DFT results

formula & space group & system & theory & remark & result \\
\hline
RhAsP & P21/c & - & r2SCAN & - & 46 component of the elastic stiffness tensor in Voigt notation -25.9 GPa \\
CaPPt & No. 187 & - & r2SCAN & - & bare Drude plasma energy 5.49 eV; lowest unscreened intraband plasma energy over electric-field directions 2.30 eV; lowest plasmon excitation energy 14.59 eV; onset of interband transitions 0.95 eV; plasmonic quality factor −ε$_1$/ε$_2$ at 633 nm 1.0; solar absorptance at zero transmittance 46 % \\
CdIn$_4$Sb$_4$Se & No. 160 & hole transport & HSE06 + SOC & - & Seebeck coefficient at 900 K and a carrier concentration of 1e+18 cm⁻³ -62 uV/K; Seebeck coefficient at 900 K and a carrier concentration of 1e+19 cm⁻³ 129 uV/K; Seebeck coefficient at 900 K and a carrier concentration of 1e+20 cm⁻³ 128 uV/K \\
InPPt$_5$ & No. 123 & calcium dissolved at low concentration & r2SCAN & it replaces In; with a chemical potential of -2.02 eV for the replaced atom & heat of solution ΔH$_{sol}$ from the pure element -3.13 eV \\
ZnTe & - & Ge migration by the interstitial mechanism, zinc-blende, charge 0 & HSE06 & The lowest form's or the saddle's largest moves, in the smaller cell and then in HSE06, add up to over 0.8 Å, so HSE06's value is less sure; this method missed its lab check & migration barrier in all three dimensions 0.44 eV \\
HfS$_2$ & No. 194 & hafnium self-interstitial ($\mathrm{Hf_{i}}$), under the most favorable growth conditions for the defect & r²SCAN+rVV10 with HSE06 band edges & further charges may be stable & defect formation energy of the +4 charge state for E$_F$ at the valence band edge -6.71 eV \\
F$_8$Ga$_2$Ti & No. 12 & gallium-site germanium ($\mathrm{Ge_{Ga}}$), 1 out of 6 & DSH & doubtful & theoretical largest energy gap near the Fermi level 3.707 eV \\
O$_{12}$PoSc$_6$ & No. 148 & - & r2SCAN & - & E$_{hull}$ 14 meV atom⁻¹; energy of cohesion 6.39 eV/atom; ρ$_{calc}$ 5.00 g/cc; heat of formation with spin-orbit effects included -3.166 eV/atom \\
chalcopyrite AgGaS$_2$ & - & (100) biaxial strain, ε$_∥$ = +1.6%, ε$_⊥$ = 0 & SG4 & - & hole eff. mass (directional harmonic avg.) 0.406 mₑ \\
Cd$_2$Hg$_2$SSe$_3$ & No. 156 & - & HSE06 & - & theoretical band gap 0.66 eV \\
Ba$_3$Br$_2$O$_4$Te & No. 38 & - & HSE06 & - & theoretical band gap 4.47 eV \\
Bi$_2$CsLaNa$_2$ & No. 57 & - & r2SCAN & - & theoretical band gap 1.17 eV \\
skutterudite CeFe4P12 & - & CB electrons & r²SCAN + SOC & The undoped crystal's own electrons and holes change the coefficient by 10 μV/K or more up to 10¹⁸ per cm³ at 300 K, up to 10²⁰ at 600 K and up to 10²¹ at 900 K, and the second set's often at heavier doping and lower temperature too. Those values, of which some even have their sign reversed, hang on the gap, and on giving electrons and holes the same relaxation time. r2SCAN usually makes a gap too narrow; The electrons are so heavy that they may hop rather than move in bands, which the calculation assumes & maximum power factor per unit relaxation time (PF/τ) at 300 K 3.2 ×10¹⁰ W/(m K² s); maximum power factor per unit relaxation time (PF/τ) at 600 K 2.0 ×10¹⁰ W/(m K² s); maximum power factor per unit relaxation time (PF/τ) at 900 K 0.031 ×10¹⁰ W/(m K² s) \\
Fd-3m C(111) on I4/mmm Ba3In2O6(001) & - & - & r²SCAN+rVV10 & - & shortest distance across the interface 1.43 Å \\
Fe(SCN)2 & C2/m & - & r²SCAN+rVV10 shifted to the HSE06 gap & - & index of refraction at 589 nm almost perpendicular to the ab-plane 1.84; refractive index at 589 nm for light polarized along b 1.93; n(589 nm) at 7° from the a axis 2.70 \\
AlAuCSc$_2$ & No. 123 & - & r2SCAN & - & reflectivity for light of wavelength 450 nm 43 %; reflectivity for light of wavelength 550 nm 46 %; reflectivity for light of wavelength 633 nm 49 %; reflectivity for light of wavelength 650 nm 50 % \\